Calculated properties

Within r²SCAN, Nb₅ZnSn₃ (P6₃/mcm, No. 193) is found to have an electrons per atom (filled shells, Sn 5p) of 2.8 and a band centre from the Fermi level (filled shells, Sn 5p) of -3.45 eV.

C₁₃H₉NO₆ (P1̄, No. 2) was studied in r2SCAN+rVV10, where its electrons per atom (filled shells, N 2p) equals 1.9 and its band centre from the valence band top (filled shells, N 2p) equals -8.01 eV.

Within r²SCAN, SmNiP (P63/mmc) is found to have an electrons per atom (filled shells, Sm 5d) of 2.2, a band centre from the Fermi level (filled shells, Sm 5d) of -2.84 eV, an electrons per atom (filled shells, Ni 3d) of 8.9, a band centre from the Fermi level (filled shells, Ni 3d) of -1.97 eV, an electrons per atom (filled shells, P 3p) of 3.9 and a band centre from the Fermi level (filled shells, P 3p) of -3.76 eV.

Sr₃Ce₂ThAs₆ (C2/m, No. 12) was studied in r2SCAN+rVV10, where its electrons per atom (filled shells, Ce 5d) equals 2.2, its electrons per atom (filled shells, Ce 4f) equals 1.0, its band centre from the valence band top (filled shells, Ce 4f) equals -0.50 eV, its electrons per atom (filled shells, Th 6d) equals 2.5, its electrons per atom (filled shells, Th 5f) equals 0.5 and its band centre from the valence band top (filled shells, Th 5f) equals -0.76 eV.

Within r²SCAN, Rb₂ThF₆ (P6̄2m, No. 189) is found to have an electrons per atom (filled shells, Rb 4p) of 6.0, a band centre from the valence band top (filled shells, Rb 4p) of -6.55 eV, an electrons per atom (filled shells, Th 6d) of 1.1, a band centre from the valence band top (filled shells, Th 6d) of -2.12 eV, an electrons per atom (filled shells, Th 5f) of 0.5 and a band centre from the valence band top (filled shells, Th 5f) of -1.28 eV.

Within r2SCAN+U, monoclinic LaVO₃ is found to have an electrons per atom (filled shells, La 5d) of 1.1, a band centre from the valence band top (filled shells, La 5d) of -4.72 eV, an electrons per atom (filled shells, La 4f) of 0.2, a band centre from the valence band top (filled shells, La 4f) of -3.70 eV, an electrons per atom (filled shells, V 3d) of 3.1 and a band centre from the valence band top (filled shells, V 3d) of -2.63 eV.

Within r²SCAN, Sr₂InSn (P2₁/m, No. 11) is found to have an electrons per atom (filled shells, In 5s) of 1.5, a band centre from the Fermi level (filled shells, In 5s) of -5.04 eV, an electrons per atom (filled shells, In 5p) of 2.8, a band centre from the Fermi level (filled shells, In 5p) of -1.28 eV, an electrons per atom (filled shells, Sn 5s) of 1.5 and a band centre from the Fermi level (filled shells, Sn 5s) of -6.93 eV.

ScPt₂ (Pnma, No. 62) was studied in r²SCAN, where its electrons per atom (filled shells, Sc 3d) equals 1.8, its band centre from the Fermi level (filled shells, Sc 3d) equals -3.12 eV, its electrons per atom (filled shells, Pt 5d) equals 9.0 and its band centre from the Fermi level (filled shells, Pt 5d) equals -3.46 eV.